First-principles data

When V$_{5}$Cr$_{4}$Mn (P4/mmm, tetragonal) is calculated with r2SCAN, the nearest neighbours (V–Cr) is 2.54 Å and the nearest neighbours (V–Mn) is 2.55 Å. We ran r2SCAN on Dy2Ir3Ge5 (Ibam) and found that its colour CIELAB (L*) is 71, its colour CIELAB (a*) is 0.00, its colour CIELAB (b*) is -1 and its colour CIELAB (C*) is 1.